Simulation summary

Q: What does r²SCAN+rVV10 give for monolayer WS2 on PdBi2?
A: The rigid work of separation is 0.348 J/m2, the interlayer distance is 3.466 angstrom, the WF of the contact is 3.806 eV and the vacuum-level shift ΔE_vac upon sheet adsorption is 0.408 eV.

Task: estimate the r²SCAN+rVV10 result for triclinic C15H11CrNO3 in P-1.
Answer: electron effective mass 11.00 m_e

Q: What does r2SCAN give for monoclinic MoCaLiO4Cl in P21/m?
A: The principal EFG component V_zz at the Cl site is 2.48 ×10²¹ V/m², the EFG asymmetry (Cl) is 0.46, the Cl quadrupolar coupling constant C_Q (absolute value) is 4.89 MHz and the frequency of the uppermost Cl NQR line is 2.53 MHz.

Q: What does r²SCAN+U give for orthorhombic Mn2SiO5 in Pnnm?
A: The net magnetic moment μ is 0.0 μ_B/atom.

Q: What does r²SCAN+U give for monoclinic MnSbPoO6 in Cc?
A: The Mn spin moment magnitude (with SOC) is 3.33 μB and the total spin magnetic moment with spin-orbit coupling is 3.99 μB per formula unit.

Task: estimate the r2SCAN result for orthorhombic SnCd2MgO4 in Imm2 (at 15 GPa).
Answer: a-axis lattice constant 5.523 angstrom, b lattice parameter 5.652 angstrom, lattice constant c 6.398 angstrom, mass per unit volume 7.181 g cm⁻³, avg. NN distance r_NN 2.066 angstrom and d_min(Mg–first shell) 1.983 angstrom

Task: estimate the SevenNet-0 (machine-learned potential) result for tetragonal MoV7 in P4/mmm.
Answer: single-crystal elastic constant C11 296.1 GPa, single-crystal elastic constant C12 158.6 GPa, single-crystal elastic constant C13 156.8 GPa, single-crystal elastic constant C33 273.0 GPa and single-crystal elastic constant C44 -9.07 GPa

Task: estimate the r2SCAN result for hexagonal NaSb3F10 in P63.
Answer: principal EFG component V_zz at the Na site 0.69 ×10²¹ V/m², EFG asymmetry (Na) 0.00, Na quadrupolar coupling constant C_Q (absolute value) 1.73 MHz, frequency of the uppermost Na NQR line 0.863 MHz, principal EFG component V_zz at the Sb site -36.1 ×10²¹ V/m² and EFG asymmetry (Sb) 0.02

Q: What does r2SCAN give for orthorhombic Ni4Ti3Si4 in Immm?
A: The incompressibility is 188 GPa.

Task: estimate the r2SCAN result for tetragonal ZnPdMg6 in I4/mmm.
Answer: R(450 nm) 83 %, R(550 nm) 81 %, R(633 nm) 80 % and R(650 nm) 80 %

Task: estimate the r2SCAN result for tetragonal ZnAuTi2 in P4/mmm.
Answer: Zn quadrupolar coupling constant C_Q (absolute value) 12.8 MHz and frequency of the uppermost Zn NQR line 3.85 MHz

Q: What does the RPA on formation and cohesion (on r²SCAN's orbitals) give for trigonal AlCo2Ge2 in P-3m1?
A: The RPA cohesive energy is 4.11 eV atom⁻¹.